r2SCAN gives Fe3Co2Ir in No. 65 an E_above_hull of 16 meV per atom, a cohesive energy (E_coh) of 5.29 eV per atom, a total density of states (TDOS) at E_F of 0.56 per eV per atom, a bare Sommerfeld coefficient of 7.86 mJ/(mol K²), a ρ of 10.8 g/cm³ and an E_form (SOC) of -0.195 eV per atom. r2SCAN predicts that La3Pd20Si6 in No. 225 has an E_above_hull of 0.0 meV per atom, a cohesive energy (E_coh) of 5.01 eV per atom, a total density of states (TDOS) at E_F of 0.38 per eV per atom, a bare Sommerfeld coefficient of 26.1 mJ/(mol K²) and a ρ of 9.54 g/cm³. r2SCAN predicts that ZnAl4 in I4/m has an E_above_hull of 31 meV per atom, a cohesive energy (E_coh) of 3.14 eV per atom, a total density of states (TDOS) at E_F of 0.35 per eV per atom, a bare Sommerfeld coefficient of 4.05 mJ/(mol K²) and a ρ of 3.65 g/cm³. r2SCAN predicts that PuCu6Al6 in No. 71 has an E_above_hull of 0.0 meV per atom, a cohesive energy (E_coh) of 4.04 eV per atom, a total density of states (TDOS) at E_F of 0.35 per eV per atom, a bare Sommerfeld coefficient of 10.8 mJ/(mol K²), a ρ of 7.00 g/cm³ and an E_form (SOC) of -0.340 eV per atom.